First-principles data

PBE+U gives Co3InFeO6 (Cm) a volume of the conventional unit cell (Z = 2) of 270.2 Å³.

DFT (r2SCAN) predicts that ZrGe2N4 (R3m) has a volume of the conventional unit cell (hexagonal axes, Z = 6) of 477.9 Å³.

hybrid DFT (HSE06) gives BaPb$_{2}$F$_{6}$ (barium lead fluoride) (I4/mmm) a volume of the conventional unit cell (Z = 2) of 329.9 Å³.

PET-OMAD-S (machine-learned potential) predicts that ScBN$_{2}$ (P3m1) has a volume of the conventional unit cell (Z = 1) of 39.87 Å³.

DFT (PBEsol) predicts that Cu2ScGaO4 (P-3m1) has a volume of the conventional unit cell (Z = 1) of 94.33 Å³.

r2SCAN+rVV10 predicts that (CH3NH3)2AgRuCl6 (P-1) has a volume of the conventional unit cell (24 atoms) of 289.9 Å³.

DFT (r2SCAN) predicts that TaW$_{2}$Ga intermetallic (Ama2) has a volume of the conventional unit cell (16 atoms) of 254.9 Å³.

DFT (PBE) gives Mo3WSi8 (Immm) a volume of the conventional unit cell of 326.7 Å³ and a number of formula units Z of 2.

PET-OMAD-S (machine-learned potential) predicts that BaMg$_{2}$P$_{2}$ (barium magnesium phosphide) (P$\bar{3}$m1) has a volume of the conventional unit cell of 122.8 Å³ and a number of atoms in the cell of 5.

r2SCAN+rVV10 predicts that InHfSe2 (R3m) has a volume of the conventional unit cell (hexagonal axes, Z = 3) of 303.2 Å³.

PET-OMat-S (machine-learned potential) gives In5GaN6 (P-4m2) a volume of the conventional unit cell (Z = 1) of 183.8 Å³.

DFT (r2SCAN) predicts that LuAlF$_{6}$ (lutetium aluminum fluoride) (Fm$\bar{3}$m) has a volume of the conventional unit cell of 487.9 Å³ and a number of atoms in the cell of 32.

MACE-MPA-0 (machine-learned potential) gives Ag$_{3}$GeS$_{4}$ (Pmn2$_{1}$) a volume of the conventional unit cell (16 atoms) of 368.9 Å³ and a volume per atom of 23.06 Å³.

r2SCAN+rVV10 predicts that KTaS$_{5}$ (potassium tantalum sulfide) (C222$_{1}$) has a volume of the conventional unit cell (28 atoms) of 692.7 Å³.

Tersoff (force field) predicts that SiGe (Cm) has a volume of the conventional unit cell of 340.4 Å³ and a number of formula units Z of 8.

MACE-MPA-0 (machine-learned potential) gives W$_{2}$Mn$_{3}$Au intermetallic (P6$_{3}$/mmc) a volume of the conventional unit cell of 166.2 Å³ and a number of atoms in the cell of 12.

PET-OMAD-S (machine-learned potential) predicts that Sc$_{4}$AsSe$_{4}$ (C2/m) has a volume of the conventional unit cell (Z = 2) of 389.7 Å³.

r2SCAN+rVV10 gives ordered Hg$_{0.5}$Zn$_{0.5}$Se (Pmn2$_{1}$) a volume of the conventional unit cell (8 atoms) of 203.4 Å³.

DFT (r2SCAN) predicts that ScFe$_{6}$Sn$_{6}$ intermetallic (P6/mmm) has a volume of the conventional unit cell of 222.3 Å³, a number of atoms in the cell of 13 and a volume per atom of 17.10 Å³.

DFT (PBEsol) gives WTiO$_{4}$ (tungsten titanium oxide) (Pmma) a volume of the conventional unit cell of 134.8 Å³, a number of atoms in the cell of 12 and a volume per atom of 11.23 Å³.

r2SCAN+rVV10 gives TlGdMnSe$_{3}$ (thallium gadolinium manganese selenide) (Cmcm) a volume of the conventional unit cell of 655.0 Å³ and a number of formula units Z of 4.

DFT (r2SCAN) predicts that La2Rh4Ga3Sn (P-4m2) has a volume of the conventional unit cell (10 atoms) of 195.5 Å³ and a volume per atom of 19.55 Å³.

MACE-MPA-0 (machine-learned potential) gives FeAu$_{2}$Ni$_{4}$ intermetallic (R$\bar{3}$m) a volume of the conventional unit cell (hexagonal axes) of 283.2 Å³, a number of formula units Z of 3 and a volume per atom of 13.49 Å³.

hybrid DFT (HSE06) predicts that ScTlSe$_{2}$ (scandium thallium selenide) (R$\bar{3}$m) has a volume of the conventional unit cell (hexagonal axes, 12 atoms) of 314.8 Å³.